Simulation summary

Al5Ag7Ba [Imm2] | r²SCAN | states at the Fermi level: 0.27 per eV per atom
RuLaB2 [Cmcm] | r²SCAN | energy of formation: -0.46 eV per atom
GaO [Immm], ε_biax = +4.5% in the (001) plane | DD-PBE0 | computed band gap: 2.65 eV
Ag2ZnTiS3Te [Cm] | r²SCAN+rVV10 (remark: doubtful: it includes the strain energy of another functional's geometry) | energy of formation: -0.70 eV per atom
PtFe3P4 [Pm] | r²SCAN | shear modulus: 110 GPa | Young's modulus: 279 GPa | Poisson ratio: 0.27 | density: 8.30 g/cm³ | hydrostatic bulk modulus: 200 GPa | universal anisotropy index: 0.22
InZn3CuS5 [P1] | r²SCAN | largest Pockels coefficient: 1.58 pm/V | largest n3r: 25.2 pm/V | largest n3r over the permittivity along the field: 2.64 pm/V
HgPtTeO6 [P-31c] | r²SCAN+rVV10 | density: 8.91 g/cm³ | energy above competing phases: -21 meV/atom | cohesive energy: 3.78 eV/atom
Bi2GdLi2Na [P-3m1] | r²SCAN shifted to the HSE06 gap | computed onset above band gap: 0.62 eV | onset of direct absorption at 10 per μm: 1.29 eV | direct absorption at 589 nm: 48 per μm | efficiency of an ideal solar cell 0.5 μm thick by direct absorption: 1.8 %
Ni2Ru2Ir [P21/m] | r²SCAN | nearest neighbours (Ni–Ni): 2.53 Å | nearest neighbours (Ni–Ru): 2.54 Å | nearest neighbours (Ru–Ir): 2.55 Å
LiAsF6·3H2O [P6_3mc] | r²SCAN+rVV10 | switching barrier upper bound: 408 meV/atom | ideal switching field upper bound: 195 MV/cm | non-polar reference's energy above the crystal: 408 meV/atom
MnZr3B7 [Cmcm] | r²SCAN | energy of formation: -0.88 eV per atom
Al2Ta3Zr [Fmm2] | GGA-PBEsol | bulk modulus: 164 GPa
MoP2 [Cmc2_1], -1.5% strain along [100], no Poisson relaxation | r²SCAN | lowest optical phonon at the zone centre (negative if imaginary): 220.7 cm⁻¹
CuAgAl [I4mm] | r²SCAN | shear modulus: 38.0 GPa | Young's modulus: 104 GPa | Poisson ratio: 0.36 | density: 7.67 g/cm³ | hydrostatic bulk modulus: 127 GPa | universal anisotropy index: 11
Ti3InN2 [P6_3/mmc] | r²SCAN | shear modulus: 119 GPa | Young's modulus: 292 GPa | Poisson ratio: 0.23 | density: 6.25 g/cm³ | hydrostatic bulk modulus: 179 GPa | universal anisotropy index: 0.06
TlPr [Pm-3m] | r²SCAN | plasma energy: 3.5 eV | root mean square Fermi speed: 0.46 ×10⁶ m/s | states of both spins at Fermi level: 0.67 per eV per atom | electron phonon coupling lambda: 0.28 | transport electron phonon coupling: 0.42 | phonon energy below which half of the transport coupling lies: 6.2 meV